Calculated properties

- Al2Ni3Y (P6/mmm): r²SCAN nearest neighbours (Ni–Al) 2.42 Å, nearest neighbours (Ni–Ni) 2.47 Å, nearest neighbours (Y–Ni) 2.76 Å, nearest neighbours (Y–Al) 3.04 Å
- Ca2AuSb (Fm-3m): r2SCAN+rVV10 nearest neighbours (Ca–Au) 3.22 Å, nearest neighbours (Ca–Sb) 3.22 Å
- NpRb2S3 (C2/m): r2SCAN+rVV10 nearest neighbours (Np–S) 2.74 Å, nearest neighbours (Rb–S) 3.13 Å
- Co3CaAs2 (C2/m): r²SCAN nearest neighbours (Co–As) 2.32 Å, nearest neighbours (Co–Co) 2.40 Å, nearest neighbours (Ca–As) 2.99 Å
- VFe2S4 (P-1): r²SCAN nearest neighbours (Fe–S) 2.32 Å, nearest neighbours (V–S) 2.40 Å
- K2Ce2S5 (Cmce): r2SCAN+rVV10 nearest neighbours (Ce–S) 2.70 Å, nearest neighbours (K–S) 3.13 Å
- Pb2HgO2IBr (Cm): r2SCAN+rVV10 nearest neighbours (Hg–O) 2.05 Å, nearest neighbours (Pb–O) 2.34 Å, nearest neighbours (Hg–Br) 3.15 Å, nearest neighbours (Hg–I) 3.31 Å
- MnAgTl2Br6 (C2/m): r2SCAN+U+rVV10 nearest neighbours (Mn–Br) 2.59 Å, nearest neighbours (Ag–Br) 2.66 Å, nearest neighbours (Tl–Br) 3.33 Å